With r2SCAN, we obtain for Ba2AgIn4Sn3 (P-4m2, #115) a 5p-projected electron count per In site in the occupied bands of 2.2, an occupied In 5p band center relative to the Fermi level of -3.21 eV, a 5s-projected electron count per Sn site in the occupied bands of 1.4, an occupied Sn 5s band center relative to the Fermi level of -7.68 eV, a 5p-projected electron count per Sn site in the occupied bands of 3.0 and an occupied Sn 5p band center relative to the Fermi level of -3.07 eV.
With r2SCAN+rVV10, we obtain for CsSnSeS2 (P-1, #2) a 5p-projected electron count per Cs site in the occupied bands of 6.0, a centre of gravity of the occupied Cs 5p states with respect to the top of the valence band of -7.69 eV, a 5s-projected electron count per Sn site in the occupied bands of 1.2, a centre of gravity of the occupied Sn 5s states with respect to the top of the valence band of -7.82 eV, a 5p-projected electron count per Sn site in the occupied bands of 2.0 and a 4p-projected electron count per Se site in the occupied bands of 4.4.
With r2SCAN, we obtain for La2RhIr (Amm2, #38) a 5d-projected electron count per Ir site in the occupied bands of 8.1 and an occupied Ir 5d band center relative to the Fermi level of -2.04 eV.
With r2SCAN, we obtain for NaBi2NbO6 (P2_1/c, #14) a 6s-projected electron count per Bi site in the occupied bands of 1.8, a centre of gravity of the occupied Bi 6s states with respect to the top of the valence band of -8.08 eV, a 6p-projected electron count per Bi site in the occupied bands of 1.3, a centre of gravity of the occupied Bi 6p states with respect to the top of the valence band of -3.83 eV, a 4d-projected electron count per Nb site in the occupied bands of 2.5 and a centre of gravity of the occupied Nb 4d states with respect to the top of the valence band of -4.04 eV.